{"formula": "intermetallic Ti₂MoRu₃", "sg": "P4/mmm", "xc": "PBEsol", "conventional cell volume (Z = 1) [Å³]": 85.19}